Computed values

antiperovskite AgMn3N (100), top layer Mn2N, then MnAg / r²SCAN / E$_{vac}$ − E$_F$ 3.7 eV
monoclinic arsenic tritelluride, Hf$_{As}$ defect, 4i position, fractional coordinates 0.29, 0, 0.86 / r²SCAN+rVV10 with HSE06 band edges / ε(+/0) − E$_v$ 0.76 eV / E$_c$ − ε(+/0) 0.00 eV
c-silicon, Bi$_{Si}$ defect / r²SCAN with HSE06 band edges (remark: further charges may be stable) / ε(+/0) − E$_v$ 1.12 eV / E$_c$ − ε(+/0) 0.03 eV; vs observed: Si (Fd-3m): defect level below the conduction band 0.069 eV (for Bi, donor, ground state); Si (diamond, Fd-3m): defect level below the conduction band 0.069 eV (for Bi, 300 K, donor)
PtP$_2$O$_6$F$_2$ (space group No. 147), holes / r²SCAN with spin–orbit coupling (remark: The holes are so heavy that they may hop rather than move in bands, which the calculation assumes) / peak relaxation-time-normalized power factor at 300 K 9.3 ×10¹⁰ W/(m K² s) / peak relaxation-time-normalized power factor at 600 K 9.8 ×10¹⁰ W/(m K² s) / peak relaxation-time-normalized power factor at 900 K 9.5 ×10¹⁰ W/(m K² s)
YCu$_6$In$_6$ (space group No. 71) / r²SCAN / principal EFG component V$_{zz}$ at the Y site -0.93 ×10²¹ V/m² / yttrium electric field gradient (EFG) asymmetry parameter 0.00
Ti$_6$SiSn$_2$ (space group No. 189) / GGA-PBEsol / c$_{33}$ 156.8 GPa / c$_{44}$ 77.33 GPa / Poisson's ratio from the Hill-averaged bulk and shear moduli 0.285 / longitudinal wave velocity of the polycrystalline aggregate 5.963 km s⁻¹ / transverse acoustic velocity v$_T$ in polycrystalline form 3.271 km s⁻¹ / Debye temperature from elastic constants 418.5 K
HfVS$_3$Te (space group No. 156) / HSE / mean density of states in a window of roughly ±0.2 eV centred on E$_F$ 0.138 states/eV per atom / spin polarization ratio near the Fermi energy 51.39 % / largest atomic spin magnetic moment 1.736 μB
(11$\bar{2}$0) InB$_2$P$_2$As surface (space group No. 156), slab thickness = 3.5 Å / r²SCAN+SOC / surface electron affinity χ 4.1 eV
(111) CaMnF$_6$ surface (space group No. 225), outermost layer half a layer of Ca, subsurface 3 F / r²SCAN+U / surface energy 0.4 J/m²
Sc2CAs (space group P63/mmc) / r²SCAN / interband contribution to ε$_2$ at 3 eV 7.0 / interband contribution to ε$_2$ at 5 eV 7.6
CsRb$_3$Ag$_2$Bi$_2$ (space group No. 6) / r²SCAN+rVV10 / E$_{hull}$ 4 meV per atom / E$_{coh}$ per atom 2.23 eV/atom / D$_{calc}$ 5.37 g/cc / formation energy E$_f$ calculated with spin–orbit coupling (SOC) -0.383 eV/atom
tin dioxide (SnO$_2$) (space group No. 227), (001) slab, slab thickness = 6.7 Å / HSE06@PBE / calculated E$_{gap}$ 2.7 eV; vs observed: bulk SnO2 (P42/mnm): band gap 3.5 eV (approximate)
Sr$_2$Ru$_2$O$_7$ (space group No. 227), 99Ru Mössbauer spectrum / r²SCAN / chemical isomer shift of Ru relative to ruthenium metal -0.05 mm/s / quadrupole coupling eQV_zz at the Ru site -0.06 mm/s
La$_4$Au$_3$Al (space group No. 25) / r²SCAN / 5d orbital population per La atom (occupied states) 2.2 / La 5d-band center vs. E$_F$ (occupied states) -2.02 eV / 4f orbital population per La atom (occupied states) 0.2 / La 4f-band center vs. E$_F$ (occupied states) -1.82 eV / 5d orbital population per Au atom (occupied states) 9.5 / Au 5d-band center vs. E$_F$ (occupied states) -5.03 eV
Mn$_2$Pd$_9$Te (space group No. 123) / r²SCAN / G 46.2 GPa / Young modulus 126 GPa / Poisson's coefficient ν 0.37 / D$_{calc}$ 10.7 g/cc / bulk modulus B 156 GPa / elastic anisotropy index Aᵁ 0.59
Li6Pb2O7 (space group P-1) / r²SCAN with spin–orbit coupling / r2SCAN gap with SOC 1.94 eV
Y2In3Ge (space group Pmm2) / r²SCAN / 4d orbital population per Y atom (occupied states) 2.1 / Y 4d-band center vs. E$_F$ (occupied states) -2.06 eV / 5s orbital population per In atom (occupied states) 1.0 / In 5s-band center vs. E$_F$ (occupied states) -6.61 eV / 5p orbital population per In atom (occupied states) 2.2 / In 5p-band center vs. E$_F$ (occupied states) -3.19 eV
Mn$_2$Pt (space group No. 123) / r²SCAN / D$_{calc}$ 11.51 g/cc / E$_{hull}$ (compound itself excluded from the hull) 11 meV per atom / E$_{coh}$ per atom 4.61 eV/atom / electronic density of states at the Fermi level N(E$_F$) 0.32 per eV per atom
GeSi$_3$C$_4$ (space group No. 121) / r²SCAN / D$_{calc}$ 3.97 g/cc / E$_{hull}$ (compound itself excluded from the hull) 94 meV per atom / E$_{coh}$ per atom 6.17 eV/atom
La$_2$YO$_3$ (space group No. 164), -1.2% biaxial strain parallel to (0001) / rSCAN / mean density of states in a window of roughly ±0.2 eV centred on E$_F$ 0.465 states/eV per atom / energy difference ΔE with respect to the unstrained lattice 2.382 meV per atom / mean in-plane stress (negative in compression) -1.942 GPa
Ca$_3$SnI$_8$ (space group No. 166) / r²SCAN+rVV10 / formation enthalpy -1.5 eV/atom
Zr2AlC (space group R-3m), (11-20) surface, 9.9 Å film / r²SCAN+SOC / calculated E$_{gap}$ 0.0 eV
P63/mmc AuSn(0001) on Pnma MoO3(100) / r²SCAN+rVV10 with HSE06 band edges (remark: this method failed a lab check: a barrier's change between two metals on one substrate) / Schottky barrier height for electrons 0.272 eV / Schottky barrier height for holes 2.93 eV
Y6RuCl10 (space group P-1), 99Ru Mössbauer spectrum / r²SCAN+rVV10 / chemical isomer shift of Ru relative to ruthenium metal 0.62 mm/s / quadrupole coupling eQV_zz at the Ru site -1.72 mm/s / principal EFG component V$_{zz}$ at the Ru site -22.2 ×10²¹ V/m² / ruthenium electric field gradient (EFG) asymmetry parameter 0.15
YMoB$_4$ (space group No. 55), V$_{Mo}$ defect / r²SCAN with HSE06 band edges (remark: further charges may be stable) / ε(-/2-) − E$_v$ 0.11 eV / E$_c$ − ε(-/2-) 0.42 eV
Ti$_3$Mn$_2$Pt (space group No. 123) / r²SCAN / highest phonon energy ħω_max 47 meV
HgGa$_2$ (space group No. 164) / G0W0 from r²SCAN / G0W0 quasiparticle lifetime of electrons 2 eV above the Fermi level 13.1 fs / electron λ$_{inel}$ (2 eV, G₀W₀) 17.3 nm / electron λ$_{inel}$ (5 eV, G₀W₀) 4.0 nm / inelastic lifetime τ of 2 eV holes in the G0W0 approximation 9.7 fs / inelastic mean free path (IMFP) of 2 eV holes from G₀W₀ 12.8 nm
Li$_2$Pt(IO$_3$)$_6$ (space group No. 143), F$_{O}$ defect, defect at 3d (0.22, 0.12, 0.22), referenced to the host's decomposition phases / r²SCAN with HSE06 band edges (remark: further charges may be stable) / formation energy (E$_F$ = E$_g$/2) 0.81 eV
Zr$_2$Pt$_4$Zn$_3$ (space group No. 12) / r²SCAN / formation enthalpy -0.8 eV/atom
Ba$_2$La$_4$Ti$_5$O$_{18}$ (space group No. 160) / r²SCAN / E$_{hull}$ 54 meV per atom / E$_{coh}$ per atom 6.77 eV/atom / D$_{calc}$ 6.24 g/cc
Cs2TlHCl6 (space group I4mm) / r²SCAN+rVV10 / mean energy of the filled hydrogen 1s states measured from the valence band edge -5.56 eV / 3p orbital population per Cl atom (occupied states) 5.5 / mean energy of the filled chlorine 3p states measured from the valence band edge -1.20 eV
Ta$_3$Mo (space group No. 129) / GGA-PBEsol / volume 17 Å³ per atom